crystal; space group; method; result
kesterite copper zinc silicon sulfide; I-4, #82; r²SCAN; "unit cell volume 286.7 Å³; number of formula units Z 2"
Pb2STe; I-42d, #122; HSE; "conventional cell volume 665.7 Å³; number of formula units Z 4"
Rh6MnV; P4/mmm, #123; r²SCAN; unit cell volume (8 atoms) 108.7 Å³
Zn2AgTi; Fm-3m, #225; vdW-DF-cx; "cell volume V 239.1 Å³; number of formula units Z 4; volume per atom 14.94 Å³"
Ti2InN; P63/mmc; optB86b-vdW; unit cell volume (8 atoms) 114.1 Å³
MoTi3; Imma, #74; r2SCAN+D3(BJ)-ATM+SOC; "unit-cell volume 260.9 Å³; number of atoms in the cell 16"
In7Ag2LaCa2; R-3m, #166; SevenNet-0 (machine-learned potential); "unit cell volume (hexagonal axes) 926.7 Å³; number of atoms in the cell 36"
Ba2YTaO6; Fm-3m; GGA-PBEsol; "conventional cell volume 597.1 Å³; number of formula units Z 4"